Calculated properties

With r2SCAN+U, we obtain for Mn2O5P [Pnma] a d_NN(P–O) of 1.50 Å and a d_NN(Mn–O) of 1.93 Å.
Calculations on ordered Ba1.5Sr1.5Ag2 [Amm2] with r²SCAN yield a minimum Ag–Ag interatomic distance of 2.92 Å, a d_NN(Sr–Ag) of 3.45 Å and a d_NN(Ba–Ag) of 3.52 Å.
Calculations on C13H8Br2ClNO [P-1] with r2SCAN+rVV10 yield a d_NN(C–Br) of 1.89 Å.
With r2SCAN+U, we obtain for CsTi3F9 [C2/m] a d_NN(Ti–F) of 1.98 Å and a d_NN(Cs–F) of 3.29 Å.
With r²SCAN, we obtain for RuFe3V4 [P4/mmm] a d_NN(V–Fe) of 2.53 Å and a d_NN(V–Ru) of 2.56 Å.
Calculations on Rb3EuF7 [Cm] with r²SCAN yield a d_NN(Eu–F) of 2.18 Å and a d_NN(Rb–F) of 2.72 Å.
Calculations on FeCu2Sr3O9 [P-3m1] with r²SCAN yield a d_NN(Fe–O) of 1.85 Å, a d_NN(Cu–O) of 1.90 Å and a d_NN(Sr–O) of 2.69 Å.
With r²SCAN, we obtain for Sr3Pd7Cu2 [R-3m] a d_NN(Pd–Cu) of 2.58 Å, a minimum Pd–Pd interatomic distance of 2.75 Å, a d_NN(Sr–Pd) of 3.17 Å and a d_NN(Sr–Cu) of 3.18 Å.
Calculations on ReRaO4 [I41/a] with r²SCAN yield a d_NN(Re–O) of 1.78 Å and a d_NN(Ra–O) of 2.84 Å.
Calculations on Zn17TiZr [R3m] with r²SCAN yield a minimum Zn–Zn interatomic distance of 2.44 Å, a d_NN(Ti–Zn) of 2.88 Å and a d_NN(Zr–Zn) of 2.99 Å.
Calculations on PtK2Se2 [Immm] with r2SCAN+rVV10 yield a d_NN(Pt–Se) of 2.49 Å and a d_NN(K–Se) of 3.32 Å.
Calculations on BaFe(PO4)2 [C2/m] with r2SCAN+U yield a d_NN(P–O) of 1.52 Å, a d_NN(Fe–O) of 1.90 Å and a d_NN(Ba–O) of 2.78 Å.
With r2SCAN+rVV10, we obtain for LiNaTe [Pnma] a d_NN(Li–Te) of 2.80 Å and a d_NN(Na–Te) of 3.13 Å.
With r2SCAN+U, we obtain for CaVF6 [C2/m] a d_NN(V–F) of 1.84 Å and a d_NN(Ca–F) of 2.24 Å.
With r²SCAN, we obtain for Au3SrBa4 [Cc] a d_NN(Sr–Au) of 3.16 Å and a d_NN(Ba–Au) of 3.24 Å.
Calculations on Pt2Fe [C2/m] with r²SCAN yield a d_NN(Fe–Pt) of 2.60 Å.
With r2SCAN+U+rVV10, we obtain for CrK3Rb3I8 [C2/m] a d_NN(Cr–I) of 2.82 Å, a d_NN(K–I) of 3.46 Å and a d_NN(Rb–I) of 3.58 Å.
With r²SCAN, we obtain for Zn2Mg2La [I4/mmm] a minimum Zn–Zn interatomic distance of 2.49 Å, a d_NN(Mg–Zn) of 2.80 Å and a d_NN(La–Zn) of 3.34 Å.
Calculations on TiO [Pm] with r2SCAN+U yield a d_NN(Ti–O) of 1.91 Å.
Calculations on Au7Sr3Ge4 [Imm2] with r²SCAN yield a d_NN(Au–Ge) of 2.59 Å, a minimum Ge–Ge interatomic distance of 2.66 Å, a minimum Au–Au interatomic distance of 2.80 Å, a d_NN(Sr–Au) of 3.12 Å and a d_NN(Sr–Ge) of 3.21 Å.
With r2SCAN+rVV10, we obtain for Zn2Ca3Sb4 [C2/m] a d_NN(Zn–Sb) of 2.72 Å and a d_NN(Ca–Sb) of 3.10 Å.
Calculations on LaYInAl [P4mm] with r²SCAN yield a d_NN(Y–Al) of 3.15 Å, a d_NN(Y–In) of 3.21 Å and a d_NN(La–Al) of 3.33 Å.
Calculations on α-ReCsO4 with r²SCAN yield a d_NN(Re–O) of 1.73 Å and a d_NN(Cs–O) of 3.11 Å.
Calculations on CrCeS3 [Pnma] with r²SCAN yield a d_NN(Cr–S) of 2.38 Å and a d_NN(Ce–S) of 2.95 Å.